{"compound": "Ni3Sn-type InTi₃", "method": "PBEsol+DMFT at 600 K with a fixed double counting, paramagnetic", "paramagnet's gap by DMFT [eV]": 0.0, "mass enhancement by DMFT": 1.32, "electronic heat capacity coefficient γ by DMFT, per formula unit [mJ/(mol K²)]": 11.5, "largest instantaneous local moment along one axis by DMFT [μB]": 1.69, "paramagnet's largest lasting local moment along one axis by DMFT [μB]": 0.25}
{"compound": "In₄CuY", "space_group": "Cmcm", "method": "r²SCAN", "interband ε2 (0.5 eV)": 87, "interband ε2 (0.75 eV)": 79, "interband ε2 (1 eV)": 55, "interband ε2 (1.25 eV)": 38, "interband ε2 (1.5 eV)": 40, "interband ε2 (2 eV)": 29}
{"compound": "CaBe3", "space_group": "P63/mmc", "method": "mBEEF", "remark": "doubtful: it includes the strain energy of another functional's geometry", "formation energy [eV per atom]": 0.26}
{"compound": "TmSeO₃F", "space_group": "P2₁/c", "method": "r²SCAN", "volume [Å³ per atom]": 12.9}
{"compound": "C₁₀H₁₈Cl₄CoN₂O₂", "space_group": "P1̄", "method": "r2SCAN+rVV10", "electron density of states mass [m_e]": 11, "effective density of conduction states at 300 K [per cm³]": 9e+20, "distance to the next conduction band of its spin [eV]": 0.00, "distance to the conduction bottom of the other spin [eV]": 1.16, "hole density of states mass [m_e]": 19, "effective density of valence states at 300 K [per cm³]": 2e+21}
{"compound": "LiGaN₄H₈", "space_group": "P2₁/c", "method": "r2SCAN+rVV10", "elastic constant (C46) [GPa]": 0.3}
{"compound": "Sc6MnNi", "space_group": "P21/m", "method": "r²SCAN", "remark": "the magnetic order is undecided", "largest atomic moment [μB]": 3.44, "magnetisation [T]": 0.08, "size of the spin polarisation at Fermi level [%]": 28, "lead of parallel spins over the best other order [meV per magnetic atom]": 3}
{"compound": "NiFeGaO4", "space_group": "Imma", "method": "r2SCAN+U", "rms displacement along one axis at 0 K (Ni) [Å]": 0.037, "rms displacement along one axis at 0 K (Fe) [Å]": 0.037, "rms displacement along one axis at 0 K (Ga) [Å]": 0.036, "rms displacement along one axis at 0 K (O) [Å]": 0.051}
{"compound": "ZrP₂S₆", "space_group": "P4₂/m", "system": "F-on-S substitution (F(S)), Wyckoff 4j, (x, y, z) = (0.18, 0.84, 0), defect E_f minimized over growth conditions", "method": "r2SCAN with HSE06 band edges", "formation energy with Fermi level at valence band top (charge +1) [eV]": 0.05, "formation energy with Fermi level at valence band top (charge -1) [eV]": 3.06}
{"compound": "Rb6(AsF6)F6", "space_group": "R-3", "method": "r²SCAN", "Curie temperature [K]": 28, "mean field temperature [K]": 46, "Curie Weiss temperature [K]": 46, "magnon bandwidth [meV]": 239}
{"compound": "YSc2InN", "space_group": "P4/mmm", "method": "r²SCAN", "shear modulus [GPa]": 79.6, "Young's modulus [GPa]": 190, "Poisson ratio": 0.20, "density [g/cm³]": 5.31, "hydrostatic bulk modulus [GPa]": 104, "universal anisotropy index": 0.09}
{"compound": "Co₂Ba₂Ge₂C", "space_group": "P1̄", "method": "r²SCAN", "nearest neighbours (Co–C) [Å]": 1.72, "nearest neighbours (Co–Ge) [Å]": 2.31, "nearest neighbours (Ba–C) [Å]": 2.87}
{"compound": "film of B1 MgO (100) on cubic ZnGa₂O₄ (100)", "method": "r2SCAN+rVV10", "work of separation [J/m²]": 1.17, "shortest distance across [Å]": 1.92, "interface dipole [eV]": -1.42}
{"compound": "UCa₂O₅", "space_group": "P2₁/c", "method": "r2SCAN shifted to the HSE06 gap + spin-orbit coupling", "refractive index at 589 nm (at 9° from a)": 1.91, "refractive index at 589 nm (along b)": 2.00, "refractive index at 589 nm (nearly perpendicular to the ab plane)": 2.01}
{"compound": "CsAlSe3", "space_group": "Cc", "method": "HSE06", "computed band gap [eV]": 2.84}
{"compound": "Bi₂SeS₂", "space_group": "R3̄m", "method": "r2SCAN+D4", "magnetic moment [μB per atom]": 0.00}